Calculated properties

Q: What does r2SCAN+rVV10 give for BaAg2GeTeSe3 (P1)?
A: The ΔE_hull is 25 meV per atom, the cohesive energy per atom is 3.67 eV atom⁻¹, the D_calc is 5.93 g/cm3 and the heat of formation with spin-orbit effects included is -0.766 eV atom⁻¹.

Q: What does r2SCAN+rVV10 give for LuPS4 (P-1)?
A: The ΔE_hull is 0.0 meV per atom, the cohesive energy per atom is 4.57 eV atom⁻¹ and the D_calc is 4.03 g/cm3.

Task: estimate the r²SCAN result for Lu2TiO5 (Cmcm).
Answer: ΔE_hull 64 meV per atom, cohesive energy per atom 7.08 eV atom⁻¹ and D_calc 7.15 g/cm3

Task: estimate the r2SCAN+rVV10 result for C13H11ClN2OPt (P-1).
Answer: ΔE_hull 228 meV per atom, cohesive energy per atom 5.13 eV atom⁻¹, D_calc 2.56 g/cm3 and heat of formation with spin-orbit effects included -0.102 eV atom⁻¹

Q: What does r2SCAN+rVV10 give for C18H16Cl2N4O2S2 (P-1)?
A: The ΔE_hull is 242 meV per atom, the cohesive energy per atom is 4.92 eV atom⁻¹ and the D_calc is 1.65 g/cm3.

Task: estimate the r²SCAN result for PdS2O7 (P21/c).
Answer: ΔE_hull 0.0 meV per atom, cohesive energy per atom 4.09 eV atom⁻¹ and D_calc 3.55 g/cm3